First-principles data

r²SCAN predicts that tetragonal copper cobaltite (CuCo2O4) (I4_1/amd) has a unit cell volume of 256.8 Å³ and a number of formula units Z of 4. GGA-PBEsol predicts that CaCu4In (F-43m) has a unit cell volume of 366.1 Å³, a number of formula units Z of 4 and a volume per atom of 15.26 Å³. GGA-PBEsol predicts that cubic Mg6TiO8 (Fm-3m) has a unit cell volume (Z = 4) of 602.1 Å³. PET-MAD-S 1.6 (machine-learned potential) gives C11b TaNi2 a unit cell volume of 77.51 Å³ and a number of atoms in the cell of 6. DFT-LDA gives orthorhombic RbSc2Br7 (Cmmm) a unit cell volume of 586.2 Å³ and a number of formula units Z of 2. vdW-DF3-opt2 gives triclinic Tl4Nb2S11 (P-1) a unit cell volume (Z = 2) of 860.2 Å³ and a volume per atom of 25.30 Å³. r²SCAN predicts that orthorhombic NaGd4S5 (Immm) has a unit cell volume of 440.6 Å³, a number of atoms in the cell of 20 and a volume per atom of 22.03 Å³. PET-OMat-S (machine-learned potential) predicts that Si3C5 (P-43m) has a unit cell volume of 74.20 Å³ and a number of formula units Z of 1.